1. interface of Zn0.25Cd0.75Se with Zn0.5Mg0.5Se0.625Te0.375, (001) orientation, at the in-plane lattice constant of Zn0.25Cd0.75Se: HSE06+SOC conduction band offset Ec(second layer) − Ec(first layer) 0.913 eV, valence band offset Ev(first layer) − Ev(second layer) -0.0580 eV, theoretical energy gap of the first layer 1.54 eV, theoretical energy gap of the second layer 2.39 eV
2. Ni2GaSeS2 in P1, triclinic, for T = 300 K: DFT-r2SCAN upper cut-off frequency enclosing 50% of the integrated spectral thermal conductivity κ(ω) 44 1/cm, upper cut-off frequency enclosing 90% of the integrated spectral thermal conductivity κ(ω) 118 1/cm
3. Nb2InB2 in Cmmm: DFT-HSE06 (remark: without LO-TO splitting) highest Γ-point phonon frequency 998 1/cm
4. CuInGeSe4 in I-4, tetragonal: HSE06+SOC S (undoped, τ ∝ 1/DOS, 900 K) -909 μV K⁻¹